Calculated properties

We ran PBEsol on LiLu4AlSe8 (F-43m, cubic) (-1.2% equibiaxial strain in (110)) and found that its reciprocal of the direction-averaged inverse hole effective mass is 0.377 m_0, its ΔE vs. the undeformed cell is 1.974 meV/atom and its average in-plane normal stress (+ tensile, − compressive) is -1.028 GPa.

We ran LDA on BGaP2 (P-4m2) and found that its formation enthalpy is -0.21 eV/atom.